When B6O7N5H11 (P-1, No. 2) is calculated with the Bethe-Salpeter equation (on r²SCAN's bands), the Eb^BSE (lowest singlet exciton) is 1.681 eV, the singlet–triplet exchange splitting of the lowest exciton is 284.1 meV, the lowest bright exciton oscillator strength for optimally polarised light is 21.6 per nm³, the first bright exciton's total oscillator strength is 7.20 per nm³, the E(first non-dark singlet) − E(S1) is 126 meV and the first bright exciton energy above S1 is 126 meV. When uzonite (As4S5) is calculated with the Bethe-Salpeter equation (on r²SCAN's bands), the Eb^BSE (lowest singlet exciton) is 0.278 eV, the lowest bright exciton oscillator strength for optimally polarised light is 1.0 per nm³, the first bright exciton's total oscillator strength is 0.32 per nm³, the E(first non-dark singlet) − E(S1) is 0.000 meV and the first bright exciton energy above S1 is 0.000 meV. When TmSeO3F (P21/c, No. 14) is calculated with the Bethe-Salpeter equation (on r²SCAN's bands), the Eb^BSE (lowest singlet exciton) is 1.356 eV, the singlet–triplet exchange splitting of the lowest exciton is 925.2 meV, the lowest bright exciton oscillator strength for optimally polarised light is 4.5 per nm³, the first bright exciton's total oscillator strength is 1.50 per nm³, the E(first non-dark singlet) − E(S1) is 12 meV and the first bright exciton energy above S1 is 12 meV. When RhBO3 (R-3c, No. 167) is calculated with the Bethe-Salpeter equation (on r²SCAN's bands), the Eb^BSE (lowest singlet exciton) is 0.794 eV, the singlet–triplet exchange splitting of the lowest exciton is 405.6 meV, the lowest bright exciton oscillator strength for optimally polarised light is 0.4 per nm³, the first bright exciton's total oscillator strength is 0.24 per nm³, the E(first non-dark singlet) − E(S1) is 595 meV and the first bright exciton energy above S1 is 611 meV.